[r2SCAN with HSE06 band edges] Zn₄Se₃S [R3m], zinc vacancy (V_{Zn}), 3a site at x = 0, y = 0, z = 0.25, growth conditions giving the lowest defect formation energy: ΔEf(q = +2) with the Fermi energy at the VBM = 1.91 eV, ΔEf(q = -1) with the Fermi energy at the VBM = 2.30 eV, ΔEf(q = -2) with the Fermi energy at the VBM = 3.43 eV